Simulation summary

Q: What does r2SCAN meta-GGA give for rhombohedral SrNi2Rh in R-3m, no. 166?
A: The ΔE_hull is 48 meV per atom, the cohesive energy of the solid is 4.22 eV/atom, the Fermi-level density of states is 1.57 per eV per atom, the band-structure Sommerfeld coefficient γ_band is 14.84 mJ/(mol K²) and the density is 6.63 g/cm^3.

Q: What does r2SCAN meta-GGA give for tetragonal La2Pt4AuSi3 in P-4m2, no. 115?
A: The ΔE_hull is 87 meV per atom, the cohesive energy of the solid is 5.84 eV/atom, the Fermi-level density of states is 0.42 per eV per atom, the band-structure Sommerfeld coefficient γ_band is 9.9 mJ/(mol K²), the density is 11.66 g/cm^3 and the formation enthalpy with spin-orbit coupling is -1.020 eV/atom.

Q: What does r2SCAN meta-GGA give for orthorhombic ordered Pd2Sn0.5Si0.5 in Pnma, no. 62?
A: The ΔE_hull is 9 meV per atom, the cohesive energy of the solid is 4.68 eV/atom, the Fermi-level density of states is 0.20 per eV per atom, the band-structure Sommerfeld coefficient γ_band is 1.41 mJ/(mol K²), the density is 10.11 g/cm^3 and the formation enthalpy with spin-orbit coupling is -0.619 eV/atom.

Task: estimate the r2SCAN meta-GGA result for triclinic KNaS2O7 in P-1, no. 2.
Answer: entropy of lattice vibrations at 50 K 29 J/(mol K), entropy of lattice vibrations at 100 K 80 J/(mol K), entropy of lattice vibrations at 200 K 167 J/(mol K), entropy of lattice vibrations at 298 K 234 J/(mol K), entropy of lattice vibrations at 600 K 383 J/(mol K) and entropy of lattice vibrations at 1000 K 509 J/(mol K)

Task: estimate the r2SCAN meta-GGA result for monoclinic Sr2RhTiO6 in C2/m, no. 12.
Answer: ΔE_hull 0.0 meV per atom, cohesive energy of the solid 5.74 eV/atom, Fermi-level density of states 0.29 per eV per atom, band-structure Sommerfeld coefficient γ_band 6.9 mJ/(mol K²) and density 5.87 g/cm^3

Task: estimate the r2SCAN meta-GGA result for tetragonal YFe4Ge2 in P42/mnm, no. 136.
Answer: entropy of lattice vibrations at 50 K 18.9 J/(mol K), entropy of lattice vibrations at 100 K 68.6 J/(mol K), entropy of lattice vibrations at 200 K 158.9 J/(mol K), entropy of lattice vibrations at 298 K 221.9 J/(mol K), entropy of lattice vibrations at 600 K 339.5 J/(mol K) and entropy of lattice vibrations at 1000 K 427.7 J/(mol K)

Q: What does r2SCAN meta-GGA give for non-crystalline Zr–W (67 at.% Zr and 33 at.% W) (remark: a learned potential made the glass; some cells are partly ordered)?
A: The DOS(EF) is 1 per eV per atom and the band-structure Sommerfeld coefficient γ_band is 2.9 ×10⁻⁴ k_B/K per atom.

Q: What does r2SCAN+rVV10 give for rhombohedral Zr5P2Te4 in R-3m, no. 166?
A: The ΔE_hull is 26 meV per atom, the cohesive energy of the solid is 5.55 eV/atom, the Fermi-level density of states is 0.27 per eV per atom, the band-structure Sommerfeld coefficient γ_band is 6.9 mJ/(mol K²), the density is 6.60 g/cm^3 and the formation enthalpy with spin-orbit coupling is -1.275 eV/atom.